formula & symmetry & case & functional & remark & result \\
\hline
KTi2Br8 & P-1 & - & r2SCAN+U+rVV10 & - & electron band mass 12.00 m_e \\
Mn$_{2}$WSi & Fm$\bar{3}$m, #225 & - & DFT (r2SCAN) & - & B$_{0}$ 300 GPa \\
CoNb$_{2}$S$_{6}$ & P$\bar{1}$, #2 & - & r2SCAN+rVV10 & - & calculated energy gap 0.0 eV \\
Ge$_{2}$TeSe$_{4}$S$_{2}$ & C2, #5 & ε = -3% along [010], all other strain components zero & rVV10 & - & lowest zone-centre optic mode frequency (negative when imaginary) 53.89 cm^-1 \\
Al2SeS2 & I41md & - & r2SCAN+rVV10 & - & B$_{0}$ 34 GPa \\
SrRh$_{2}$P$_{2}$ & I4/mmm, #139 & - & DFT (PBEsol) & - & formation energy from the elements -1.0 eV atom⁻¹ \\
NaCu$_{2}$AmF$_{8}$ & I422, #97 & - & DFT (r2SCAN) & - & energy above the convex hull 0.0 meV/atom; cohesive energy (E$_{coh}$) 4.29 eV atom⁻¹; volumetric mass density 5.89 g/cc; formation enthalpy with spin-orbit coupling -2.773 eV atom⁻¹ \\
V$_{3}$W$_{3}$Al$_{2}$ & Pmm2, #25 & - & DFT (r2SCAN) & - & resistivity × MFP, worst axis 16.9 ×10⁻¹⁶ Ω m²; transport spin polarisation -28 % \\
SnGeSSe & Pmmn & (100) surface, 8.0 Å film & DFT (LDA) & doubtful: it includes the strain energy of another functional's geometry & E$_{surf}$ 0.5 J/m2 \\
Ba$_{6}$NiCu & P$\bar{3}$1c, #163 & - & DFT (r2SCAN) & - & nearest-neighbour Ba–Ni distance 3.12 Å; nearest-neighbour Ba–Cu distance 3.27 Å \\
ZrNi$_{4}$B & P6/mmm, #191 & - & DFT (r2SCAN) & - & B$_{0}$ 212 GPa \\
crystalline Hf3ZrC4 on amorphous HfSiO4 with 4.5 O/nm² between them & - & - & r2SCAN with HSE06 band edges & a learned potential made the glass; doubtful & Φ$_{Bp}$ 4.873 eV \\
Y2Pt4CuAl3 & P-4m2 & - & DFT (r2SCAN) & - & electric field gradient V$_{zz}$ at Y 4.80 ×10²¹ V/m²; η of the EFG at Y 0.23; electric field gradient V$_{zz}$ at Cu -1.27 ×10²¹ V/m²; η of the EFG at Cu 0.00; modulus of the copper nuclear quadrupole coupling e²Qq/h 6.74 MHz; highest NQR transition frequency for Cu 3.37 MHz \\
Lu$_{5}$Ir$_{3}$ & P6$_{3}$/mcm, #193 & - & DFT (r2SCAN) & - & N(E$_{F}$) 0.45 per eV per atom \\
Y$_{6}$NiTe$_{5}$ & C2/m, #12 & - & r2SCAN+rVV10 & - & volume-normalised absorption cross-section of a small spherical particle in water over 400–700 nm 9.3 μm²/μm³; volume-normalised absorption cross-section of a small spherical particle in water over 700–1350 nm 9.2 μm²/μm³ \\
Pt$_{5}$GeSb & P4/mmm, #123 & - & DFT (r2SCAN) & - & average interband dielectric loss factor ε″ over the 800–2500 nm band 29 \\
wurtzite GaN & P63mc & Cd on Ga's site next to Li on Ga's site & hybrid DFT (HSE06) & the host may rearrange around Cd_Ga–Li_Ga(+1); the host may rearrange around Cd_Ga–Li_Ga(0) & transition level ε(0/+) measured from the VBM 0.12 eV; transition level ε(0/+) measured down from the CBM 3.08 eV \\
Na2CuInF7 & Pnma & - & r2SCAN+U & - & number of 2p electrons per fluorine atom in filled states 5.7; occupied F 2p band centre relative to the VBM -2.76 eV \\
Bi$_{4}$Ta$_{2}$O$_{11}$ & P$\bar{1}$, #2 & - & HSE06, of the electrons alone, at long wavelengths & - & refractive index anisotropy (Δn) 0.079; refractive index 2.280 \\
Mg$_{3}$VS$_{4}$ & P$\bar{3}$m1, #164 & - & r2SCAN+rVV10 & - & formation energy from the elements -1.6 eV atom⁻¹ \\
Zr6RhGa2 & P-62m & - & DFT (r2SCAN) & metallic, and in good metals electrons carry most of the heat & bulk/shear modulus ratio 2.11; longitudinal wave velocity 5.11 km/s; transverse speed of sound 2.76 km/s; average sound velocity 3.08 km/s; Debye temperature (Θ$_{D}$) 336 K; κ$_{L}$,min 0.79 W/(m·K) \\
NaHI2 & Pnma & - & r2SCAN+rVV10 & - & electric field gradient V$_{zz}$ at Na 0.20 ×10²¹ V/m²; η of the EFG at Na 0.10; modulus of the sodium nuclear quadrupole coupling e²Qq/h 0.505 MHz; highest NQR transition frequency for Na 0.253 MHz; electric field gradient V$_{zz}$ at H 0.49 ×10²¹ V/m²; η of the EFG at H 0.02 \\
Zn$_{2}$Mg$_{2}$SeTe$_{3}$ & R3m, #160 & -1% strain applied along the [11$\bar{2}$0] axis & hybrid DFT (HSE06) & - & calculated minimum direct energy gap 2.377 eV; strain energy 0.507 meV/atom; stress along the uniaxial loading direction (positive for tension) -0.553 GPa \\
NeY$_{16}$Hf$_{4}$N$_{20}$ & P$\bar{4}$, #81 & nonmagnetic calculation & DFT (r2SCAN) & - & average volume per atom 14 A^3/atom \\